DFT-LDA gives intermetallic Au3Bi3In2Sn (space group P3m1, No. 156) a unit cell volume of 230.5 Å³, a number of formula units Z of 1 and a volume per atom of 25.61 Å³.
MS-PBEl gives intermetallic Ag4CuAl5 (space group P-6m2, No. 187) a unit cell volume of 158.9 Å³, a number of formula units Z of 1 and a volume per atom of 15.89 Å³.
r²SCAN+U gives Sr2Co2O5 (strontium cobalt oxide) (space group Pbam, No. 55) a unit cell volume (18 atoms) of 227.5 Å³ and a volume per atom of 12.64 Å³.
AM05 gives cubic perovskite SnPbO3 (space group Pm-3m, No. 221) a unit cell volume (Z = 1) of 67.53 Å³.
r2SCAN meta-GGA gives Sr2InRuO6 (strontium indium ruthenium oxide) (space group R-3, No. 148) a unit cell volume (hexagonal axes) of 391.2 Å³ and a number of atoms in the cell of 30.
r2SCAN meta-GGA gives Cs3CoFeWN4 (space group P-1) a unit cell volume of 478.2 Å³ and a number of formula units Z of 2.
EAM (force field) predicts that intermetallic TiPd7 (space group P-6m2, No. 187) has a unit cell volume of 122.4 Å³, a number of atoms in the cell of 8 and a volume per atom of 15.30 Å³.
DFT (PBEsol) predicts that ZnHOF (space group Pmn21, No. 31) has a unit cell volume (Z = 2) of 71.71 Å³.
r2SCAN meta-GGA gives intermetallic LaRuZn (space group P-62m, No. 189) a unit cell volume of 180.1 Å³, a number of formula units Z of 3 and a volume per atom of 20.01 Å³.
r²SCAN+rVV10 predicts that AcMgBiAs (actinium magnesium bismuth arsenide) (space group I4/mmm, No. 139) has a unit cell volume of 451.0 Å³ and a number of atoms in the cell of 16.
rSCAN predicts that TaW6Nb (space group P4/mmm) has a unit cell volume of 129.4 Å³ and a number of atoms in the cell of 8.
PET-OMat-S (machine-learned potential) gives intermetallic Pd2FeAu (space group P4/mmm, No. 123) a unit cell volume (4 atoms) of 60.95 Å³.